Calculated properties

At the r²SCAN+rVV10 level, Bi2Te2Se in #11 shows a hole effective mass m_h* at 2° from [100] of 0.57 m0, a b-axis hole effective mass of 0.68 m0 and a hole effective mass at 2° from the normal to the ab plane of 0.87 m0.
According to r²SCAN, Cs2AcPu2O7 in #1 has an a-axis hole effective mass of 5.5 m0.
At the r²SCAN+U level, RbCdVF6 in #74 shows a b-axis hole effective mass of 2.8 m0 and an a-axis hole effective mass of 23 m0.
According to r²SCAN+rVV10, Cs2LiRhBr6 in #164 has a hole effective mass m_h* in the (001) plane of 5.1 m0 and a m_h* (∥ c) of 2.6 m0.
According to r²SCAN+rVV10, RhIBr2 in #12 has a hole mass m_h at 16 degrees from [10−1] of 1.2 m0, a b-axis hole effective mass of 1.7 m0 and a hole mass m_h at 16 degrees from [101] of 2.2 m0.
According to r²SCAN, Rb2Sr(CO3)2 in R-3m has a hole effective mass m_h* in the (001) plane of 2.3 m0 and a m_h* (∥ c) of 23 m0.
According to r²SCAN, La2Ti3O9 in #176 has a hole effective mass m_h* in the (001) plane of 5.0 m0 and a m_h* (∥ c) of 2.7 m0.
According to r²SCAN, PbBiCu4FeS6 in #26 has an a-axis hole effective mass of 1.1 m0, a b-axis hole effective mass of 2.6 m0 and a m_h* (∥ c) of 2.7 m0.
At the r²SCAN level, Ca2SiF8 in C2/m shows a hole effective mass at 9° from the normal to the ab plane of 3.4 m0 and a hole effective mass m_h* at 9° from [100] of 14 m0.
According to r²SCAN+U, BaLuCo4O7 in #9 has a hole effective mass m_h* at 6° from [001] of 6.1 m0, a m_h* (6° from a*) of 8.0 m0 and a b-axis hole effective mass of 19 m0.
At the r²SCAN level, NaScIn2F6 in #160 shows a hole effective mass m_h* in the (001) plane of 2.3 m0 and a m_h* (∥ c) of 2.1 m0.
At the r²SCAN+rVV10 level, GaHSe in #8 shows a hole effective mass at 5° from the normal to the ab plane of 1.1 m0, a hole effective mass m_h* at 5° from [100] of 3.4 m0 and a b-axis hole effective mass of 3.5 m0.
According to r²SCAN+rVV10, Sc2Te5O13 in #2 has a hole effective mass m_h* at 19° from [001] of 1.4 m0, a m_h* (30° from b) of 3.4 m0 and a m_h* (30° from a*) of 4.2 m0.
At the r²SCAN+rVV10 level, K6GeBr8 in #148 shows a hole effective mass m_h* in the (001) plane of 14 m0 and a m_h* (∥ c) of 20 m0.